DFT results

According to r2SCAN, Sr<sub>2</sub>Rh<sub>4</sub>Bi<sub>3</sub> intermetallic (Cmce) has a ΔE<sub>hull</sub> of 78 meV/atom, a crystal binding energy relative to isolated atoms of 4.00 eV atom⁻¹, a Fermi-level density of states of 0.65 per eV per atom, a band value of the electronic specific heat coefficient of 13.77 mJ/(mol K²), a density of 10.08 g/cm³ and a formation energy E<sub>f</sub> calculated with spin–orbit coupling (SOC) of -0.373 eV atom⁻¹.
At the r2SCAN level, Zr<sub>3</sub>Fe<sub>7</sub>B<sub>2</sub> (zirconium iron boride) (R-3m) shows a ΔE<sub>hull</sub> of 110 meV/atom, a crystal binding energy relative to isolated atoms of 5.44 eV atom⁻¹, a Fermi-level density of states of 0.72 per eV per atom, a band value of the electronic specific heat coefficient of 20.5 mJ/(mol K²) and a density of 7.35 g/cm³.
According to r2SCAN, FeRh<sub>2</sub>Ir<sub>5</sub> intermetallic (I4/mmm) has a ΔE<sub>hull</sub> of 22 meV/atom, a crystal binding energy relative to isolated atoms of 6.45 eV atom⁻¹, a Fermi-level density of states of 0.87 per eV per atom, a band value of the electronic specific heat coefficient of 16.48 mJ/(mol K²), a density of 18.31 g/cm³ and a formation energy E<sub>f</sub> calculated with spin–orbit coupling (SOC) of -0.064 eV atom⁻¹.
At the r2SCAN level, CoRh<sub>5</sub>Al<sub>4</sub> intermetallic (P4/mmm) shows a ΔE<sub>hull</sub> of 17 meV/atom, a crystal binding energy relative to isolated atoms of 5.55 eV atom⁻¹, a Fermi-level density of states of 0.37 per eV per atom, a band value of the electronic specific heat coefficient of 8.8 mJ/(mol K²) and a density of 8.61 g/cm³.
At the r2SCAN level, Sc<sub>2</sub>AgAl<sub>2</sub> intermetallic (C2/m) shows a ΔE<sub>hull</sub> of 60 meV/atom, a crystal binding energy relative to isolated atoms of 4.00 eV atom⁻¹, a Fermi-level density of states of 0.61 per eV per atom, a band value of the electronic specific heat coefficient of 7.15 mJ/(mol K²) and a density of 4.24 g/cm³.
According to r2SCAN, MgNi<sub>2</sub>P (magnesium nickel phosphide) (Pnma) has a ΔE<sub>hull</sub> of 0.0 meV/atom, a crystal binding energy relative to isolated atoms of 4.18 eV atom⁻¹, a Fermi-level density of states of 0.35 per eV per atom, a band value of the electronic specific heat coefficient of 3.32 mJ/(mol K²) and a density of 5.71 g/cm³.
According to r2SCAN, Y3Au4Si4 (Immm) has a ΔE<sub>hull</sub> of 41 meV/atom, a crystal binding energy relative to isolated atoms of 4.82 eV atom⁻¹, a Fermi-level density of states of 0.19 per eV per atom, a band value of the electronic specific heat coefficient of 5.0 mJ/(mol K²), a density of 9.26 g/cm³ and a formation energy E<sub>f</sub> calculated with spin–orbit coupling (SOC) of -0.773 eV atom⁻¹.
According to r2SCAN, Fe<sub>6</sub>RhPd<sub>5</sub> intermetallic (Immm) has a ΔE<sub>hull</sub> of 37 meV/atom, a crystal binding energy relative to isolated atoms of 4.61 eV atom⁻¹, a Fermi-level density of states of 0.70 per eV per atom, a band value of the electronic specific heat coefficient of 19.7 mJ/(mol K²) and a density of 9.84 g/cm³.
At the r2SCAN level, La6YAl2 (C2/m) shows a ΔE<sub>hull</sub> of 46 meV/atom, a crystal binding energy relative to isolated atoms of 4.06 eV atom⁻¹, a Fermi-level density of states of 0.86 per eV per atom, a band value of the electronic specific heat coefficient of 18.36 mJ/(mol K²) and a density of 5.46 g/cm³.
According to r2SCAN+rVV10, Rb<sub>3</sub>Sc<sub>2</sub>ThTe<sub>6</sub> (rubidium scandium thorium telluride) (C2/m) has a ΔE<sub>hull</sub> of 15 meV/atom, a crystal binding energy relative to isolated atoms of 4.13 eV atom⁻¹, a Fermi-level density of states of 0.50 per eV per atom, a band value of the electronic specific heat coefficient of 14.0 mJ/(mol K²), a density of 5.29 g/cm³ and a formation energy E<sub>f</sub> calculated with spin–orbit coupling (SOC) of -1.434 eV atom⁻¹.
According to r2SCAN, ordered HfPtCuIn<sub>0.5</sub>Al<sub>0.5</sub> (P-4m2) has a ΔE<sub>hull</sub> of 39 meV/atom, a crystal binding energy relative to isolated atoms of 5.44 eV atom⁻¹, a Fermi-level density of states of 0.36 per eV per atom, a band value of the electronic specific heat coefficient of 3.36 mJ/(mol K²), a density of 12.95 g/cm³ and a formation energy E<sub>f</sub> calculated with spin–orbit coupling (SOC) of -0.708 eV atom⁻¹.
At the r2SCAN level, BaZn<sub>3</sub>Ga<sub>2</sub> intermetallic (C2/m) shows a ΔE<sub>hull</sub> of 109 meV/atom, a crystal binding energy relative to isolated atoms of 2.28 eV atom⁻¹, a Fermi-level density of states of 0.26 per eV per atom, a band value of the electronic specific heat coefficient of 3.72 mJ/(mol K²) and a density of 6.42 g/cm³.
According to r2SCAN, Sc<sub>4</sub>RuAl intermetallic (F-43m) has a ΔE<sub>hull</sub> of 28 meV/atom, a crystal binding energy relative to isolated atoms of 4.75 eV atom⁻¹, a Fermi-level density of states of 0.89 per eV per atom, a band value of the electronic specific heat coefficient of 12.60 mJ/(mol K²) and a density of 4.12 g/cm³.
At the r2SCAN level, La<sub>12</sub>Ni<sub>6</sub>Si (lanthanum nickel silicide) (Im-3) shows a ΔE<sub>hull</sub> of 36 meV/atom, a crystal binding energy relative to isolated atoms of 4.46 eV atom⁻¹, a Fermi-level density of states of 1.03 per eV per atom, a band value of the electronic specific heat coefficient of 46.2 mJ/(mol K²) and a density of 6.54 g/cm³.
At the r2SCAN level, InGaSn2 (P4/mmm) shows a ΔE<sub>hull</sub> of 184 meV/atom, a crystal binding energy relative to isolated atoms of 2.76 eV atom⁻¹, a Fermi-level density of states of 0.47 per eV per atom, a band value of the electronic specific heat coefficient of 4.44 mJ/(mol K²), a density of 6.99 g/cm³ and a formation energy E<sub>f</sub> calculated with spin–orbit coupling (SOC) of 0.187 eV atom⁻¹.
At the r2SCAN level, Ca2Zn4GaSi3 (P-4m2) shows a ΔE<sub>hull</sub> of 17 meV/atom, a crystal binding energy relative to isolated atoms of 3.04 eV atom⁻¹, a Fermi-level density of states of 0.18 per eV per atom, a band value of the electronic specific heat coefficient of 4.2 mJ/(mol K²) and a density of 4.57 g/cm³.
At the r2SCAN level, Ca2MgIr3Si4 (P-4m2) shows a ΔE<sub>hull</sub> of 115 meV/atom, a crystal binding energy relative to isolated atoms of 5.34 eV atom⁻¹, a Fermi-level density of states of 0.51 per eV per atom, a band value of the electronic specific heat coefficient of 12.0 mJ/(mol K²), a density of 7.57 g/cm³ and a formation energy E<sub>f</sub> calculated with spin–orbit coupling (SOC) of -0.746 eV atom⁻¹.
At the r2SCAN level, Zr<sub>4</sub>Mn intermetallic (I4/m) shows a ΔE<sub>hull</sub> of 118 meV/atom, a crystal binding energy relative to isolated atoms of 5.13 eV atom⁻¹, a Fermi-level density of states of 1.18 per eV per atom, a band value of the electronic specific heat coefficient of 13.90 mJ/(mol K²) and a density of 6.60 g/cm³.
According to r2SCAN, Hf<sub>5</sub>Co<sub>2</sub>Ir intermetallic (I4/mcm) has a ΔE<sub>hull</sub> of 87 meV/atom, a crystal binding energy relative to isolated atoms of 6.47 eV atom⁻¹, a Fermi-level density of states of 0.75 per eV per atom, a band value of the electronic specific heat coefficient of 14.08 mJ/(mol K²), a density of 13.95 g/cm³ and a formation energy E<sub>f</sub> calculated with spin–orbit coupling (SOC) of -0.437 eV atom⁻¹.
According to r2SCAN, La2PdPt3In2 (P3m1) has a ΔE<sub>hull</sub> of 11 meV/atom, a crystal binding energy relative to isolated atoms of 5.22 eV atom⁻¹, a Fermi-level density of states of 0.47 per eV per atom, a band value of the electronic specific heat coefficient of 8.88 mJ/(mol K²), a density of 11.28 g/cm³ and a formation energy E<sub>f</sub> calculated with spin–orbit coupling (SOC) of -0.964 eV atom⁻¹.
At the r2SCAN level, UAl<sub>2</sub>Si (uranium aluminum silicide) (P4/mmm) shows a ΔE<sub>hull</sub> of 0.0 meV/atom, a crystal binding energy relative to isolated atoms of 4.64 eV atom⁻¹, a Fermi-level density of states of 0.53 per eV per atom, a band value of the electronic specific heat coefficient of 5.00 mJ/(mol K²), a density of 7.27 g/cm³ and a formation energy E<sub>f</sub> calculated with spin–orbit coupling (SOC) of -0.331 eV atom⁻¹.
In the lab, BaMgGe (P4/nmm) shows a density of 4.56 g/cm³ (anti-PbFCl type, from cell volume, X-ray). According to r2SCAN, BaMgGe (barium magnesium germanide) (P4/nmm) has a ΔE<sub>hull</sub> of 0.0 meV/atom, a crystal binding energy relative to isolated atoms of 3.19 eV atom⁻¹, a Fermi-level density of states of 0.08 per eV per atom, a band value of the electronic specific heat coefficient of 0.54 mJ/(mol K²) and a density of 4.51 g/cm³.
At the r2SCAN level, TiPd<sub>3</sub>Pt<sub>4</sub> intermetallic (I4/mmm) shows a ΔE<sub>hull</sub> of 5 meV/atom, a crystal binding energy relative to isolated atoms of 5.45 eV atom⁻¹, a Fermi-level density of states of 0.98 per eV per atom, a band value of the electronic specific heat coefficient of 18.40 mJ/(mol K²), a density of 15.85 g/cm³ and a formation energy E<sub>f</sub> calculated with spin–orbit coupling (SOC) of -0.479 eV atom⁻¹.
At the r2SCAN level, CoNi<sub>2</sub>Pt intermetallic (I-4m2) shows a ΔE<sub>hull</sub> of 19 meV/atom, a crystal binding energy relative to isolated atoms of 5.01 eV atom⁻¹, a Fermi-level density of states of 1.01 per eV per atom, a band value of the electronic specific heat coefficient of 9.52 mJ/(mol K²), a density of 12.9 g/cm³ and a formation energy E<sub>f</sub> calculated with spin–orbit coupling (SOC) of -0.082 eV atom⁻¹.